Calculated properties

When dizirconium silicide (I4/mcm) is calculated with the RPA on formation and cohesion (on PBEsol's orbitals) (remark: from hcp Zr), the RPA formation energy is -0.81 eV/atom. Experiment gives it a formation enthalpy of -210 kJ/mol, or -0.724 eV/atom (298 K).
We ran r2SCAN+U on La326 (I4/mmm) and found that its density ρ is 6.87 g/cm³, its E_hull (compound itself excluded from the hull) is 121 meV per atom and its electronic density of states at the Fermi level N(EF) is 0.07 per eV per atom.
We ran DFT (r2SCAN) on Hg2SSe (P3m1) and found that its lowest Γ-point phonon frequency excluding acoustic modes (imaginary reported as negative) is 19.09 cm^-1.
We ran DFT (PBEsol) on anatase hafnium oxide (I41/amd) and found that its lowest Γ-point phonon frequency excluding acoustic modes (imaginary reported as negative) is 117.5 cm^-1, its average high-frequency dielectric constant is 4.140, its average lattice thermal conductivity at 300 K is 16.20 W m-1 K-1, its κL (⊥ c, 300 K) is 19.88 W m-1 K-1, its isotopically pure lattice thermal conductivity κ_pure at 300 K, averaged over x, y and z is 16.26 W m-1 K-1 and its static refractive index n(0) averaged over directions is 2.035. In experiments on HfO2 (monoclinic, P21/c), the thermal conductivity is 1.67 W/(m K) (311 K). In experiments on HfO2 (phase not stated), the electronic permittivity is 4 (refractive index squared), the thermal conductivity is 1.1 W/(m K) (298 K) and the refractive index is 2.122 (at 589 nm).
We ran DFT (PBEsol) on ScAlN2 (P3m1) (+2.4% biaxial strain in the (0001) plane) and found that its lowest Γ-point phonon frequency excluding acoustic modes (imaginary reported as negative) is 236.5 cm^-1.
When CdHSI (Pmn21) is calculated with rev-vdW-DF2, the ΔHf is -0.42 eV/atom.
When RbLaV2O6 (P4/mmm) is calculated with r2SCAN+U, the average volume per atom is 15.2 Å³ per atom.
When K6MgO4 (P63mc) is calculated with strained cells' levels (r2SCAN, without spin-orbit coupling), the hole deformation potential is 1.8 eV.
We ran r2SCAN+U on BaMnSi2O6 (P21) and found that its average volume per atom is 15.8 Å³ per atom.
We ran DFT (r2SCAN) on a (011)-oriented Ca2LaMg4Ge4 surface (Immm) and found that its surface energy σ is 0.68 J/m^2.
When Bi2Ti2S5 (P-6m2) is calculated with r2SCAN+D4, from the optical spectrum, the intraband plasma frequency is 3.97 eV.
We ran DFT (PBEsol) on fluorite-type vanadium dihydride (-0.5% biaxial strain in the (001) plane) and found that its electronic density of states near the Fermi level (within about 0.2 eV) is 0.449 states/eV per atom, its mean carrier speed at the Fermi energy is 3.576 10⁵ m/s, its ħω_p (directional average) is 5.194 eV, its in-plane Drude plasma frequency is 5.161 eV, its Drude plasma frequency for light polarized along c is 5.258 eV and its direction-averaged ρλ is 7.031 10⁻¹⁶ Ω m².
When Sr2GeS4 (P21) is calculated with r2SCANh, the net magnetization is 0.00 μB per atom.
When Cs2LiTlF6 (Fm-3m) is calculated with DFT (r2SCAN), the density ρ is 5.83 g/cm³ and the energy of cohesion is 3.71 eV/atom.
When a (100)-oriented W2MoSi6 surface (Fmmm) (9.1 Å film) is calculated with BLYP, the workfunction is 3.92 eV.
We ran r2SCAN+rVV10 on YHCl (R-3m) and found that its density ρ is 3.76 g/cm³, its E_hull (compound itself excluded from the hull) is -58 meV per atom, its energy of cohesion is 4.36 eV/atom and its electronic density of states at the Fermi level N(EF) is 0.15 per eV per atom.